Calculated properties

At the PET-OMAD-S (machine-learned potential) level, AsBaPd (P-6m2, #187) shows a lowest q = 0 optical phonon frequency ν<sub>opt</sub> (minus sign if imaginary) of 71.79 cm-1, a directionally averaged linear coefficient of thermal expansion (CTE) at 300 K of 16.87 ×10⁻⁶ K⁻¹, an α<sub>⊥c</sub>(300 K) of 5.311 ×10⁻⁶ K⁻¹, an α<sub>c</sub> at 300 K of 40.00 ×10⁻⁶ K⁻¹, a mode-averaged Grüneisen parameter at T = 300 K of 1.855 and a constant-pressure heat capacity at 300 K of 75.00 J/(mol K).
At the r2SCAN+rVV10 level, Au<sub>4</sub>Bi<sub>2</sub>InSb (I4/mmm, #139) shows an E<sub>hull</sub> of 63 meV/atom, an atomization energy per atom of 3.25 eV/atom, a DOS at the Fermi level of 0.46 per eV per atom, an unrenormalized Sommerfeld coefficient γ<sub>0</sub> of 8.72 mJ/(mol K²), a density ρ of 12.53 g cm⁻³ and a ΔE<sub>f</sub> with SOC of 0.012 eV/atom.
At the r2SCAN meta-GGA level, Ga<sub>4</sub>InIrLa (P4/mmm, #123) shows an E<sub>hull</sub> of 46 meV/atom, an atomization energy per atom of 4.13 eV/atom, a DOS at the Fermi level of 0.30 per eV per atom, an unrenormalized Sommerfeld coefficient γ<sub>0</sub> of 4.90 mJ/(mol K²), a density ρ of 8.46 g cm⁻³ and a ΔE<sub>f</sub> with SOC of -0.578 eV/atom.
At the r2SCAN meta-GGA level, Ho3Ir (Pnma) (remark: 4f levels left out) shows an E<sub>hull</sub> of 0.0 meV/atom, a DOS at the Fermi level of 0.85 per eV per atom, an unrenormalized Sommerfeld coefficient γ<sub>0</sub> of 8.04 mJ/(mol K²), a density ρ of 10.96 g cm⁻³ and a ΔE<sub>f</sub> with SOC of -0.681 eV/atom.
At the r2SCAN meta-GGA level, Ba3Si2N4 (Imma) shows an E<sub>hull</sub> of 79 meV/atom, an atomization energy per atom of 4.99 eV/atom, a DOS at the Fermi level of 0.25 per eV per atom, an unrenormalized Sommerfeld coefficient γ<sub>0</sub> of 5.31 mJ/(mol K²) and a density ρ of 4.99 g cm⁻³.
At the r2SCAN meta-GGA level, CoHfZr (Fddd, #70) shows an E<sub>hull</sub> of 112 meV/atom, an atomization energy per atom of 5.76 eV/atom, a DOS at the Fermi level of 0.98 per eV per atom, an unrenormalized Sommerfeld coefficient γ<sub>0</sub> of 6.96 mJ/(mol K²), a density ρ of 10.04 g cm⁻³ and a ΔE<sub>f</sub> with SOC of -0.168 eV/atom.
According to r2SCAN+rVV10, As<sub>5</sub>GeLa<sub>8</sub> (I-4, #82) has an E<sub>hull</sub> of 18 meV/atom, an atomization energy per atom of 5.26 eV/atom, a DOS at the Fermi level of 1.04 per eV per atom, an unrenormalized Sommerfeld coefficient γ<sub>0</sub> of 34.3 mJ/(mol K²) and a density ρ of 6.63 g cm⁻³.
At the r2SCAN meta-GGA level, GaLiNiZr (F-43m, #216) shows a constant-volume heat capacity at 50 K of 16.4 J/(mol K), a constant-volume heat capacity at 100 K of 48.8 J/(mol K), a constant-volume heat capacity at 200 K of 77.6 J/(mol K), a constant-volume heat capacity at 298 K of 88.0 J/(mol K), a constant-volume heat capacity at 600 K of 96.4 J/(mol K) and a constant-volume heat capacity at 1000 K of 98.4 J/(mol K).
At the PBEsol+DMFT level, HfMgPtRh (I-4m2, #119) shows a coefficient of the T-linear term in the electronic heat capacity of 3.148 mJ/(mol K²).
At the PBEsol+DMFT level, a (1 0 1)-oriented GeMo<sub>4</sub>Si<sub>2</sub>V surface (I4/mcm, #140) (d<sub>slab</sub> = 6.5 Å) shows a coefficient of the T-linear term in the electronic heat capacity of 21.848 mJ/(mol K²).
At the r2SCAN meta-GGA level, B<sub>4</sub>HfNb (Immm, #71) shows an E<sub>hull</sub> of 0.0 meV/atom, an atomization energy per atom of 7.18 eV/atom, a DOS at the Fermi level of 0.23 per eV per atom, an unrenormalized Sommerfeld coefficient γ<sub>0</sub> of 3.30 mJ/(mol K²), a density ρ of 9.13 g cm⁻³ and a ΔE<sub>f</sub> with SOC of -0.915 eV/atom.
At the r2SCAN meta-GGA level, Ba<sub>2</sub>O<sub>6</sub>TeZn (Fm-3m, #225) shows a phonon entropy S<sub>ph</sub>(50 K) of 17 J/(mol K), a phonon entropy S<sub>ph</sub>(100 K) of 66 J/(mol K), a phonon entropy S<sub>ph</sub>(200 K) of 161 J/(mol K), a phonon entropy S<sub>ph</sub>(298 K) of 237 J/(mol K), a phonon entropy S<sub>ph</sub>(600 K) of 392 J/(mol K) and a phonon entropy S<sub>ph</sub>(1000 K) of 515 J/(mol K).
At the r2SCAN meta-GGA level, Na2In (C2221) shows an E<sub>hull</sub> of 0.0 meV/atom, an atomization energy per atom of 1.70 eV/atom, a DOS at the Fermi level of 0.08 per eV per atom, an unrenormalized Sommerfeld coefficient γ<sub>0</sub> of 0.54 mJ/(mol K²) and a density ρ of 3.04 g cm⁻³.
At the r2SCAN meta-GGA level, AuSn with 5 of 10 Au atoms replaced by Fe (remark: it fails the test of stability) shows a (V<sub>compound</sub> − V<sub>elements</sub>)/V<sub>elements</sub> of -1.93 %, a formation energy of -0.0252 eV/atom and an energy relative to the lowest-energy decomposition products of 0.1033 eV/atom.
At the PBEsol+DMFT level, Fe3MnCo2 (Cmmm) shows a coefficient of the T-linear term in the electronic heat capacity of 45.054 mJ/(mol K²).
According to PBEsol+DMFT, iron mononitride (FeN) (I4/mmm, #139) has a coefficient of the T-linear term in the electronic heat capacity of 71.40 mJ/(mol K²).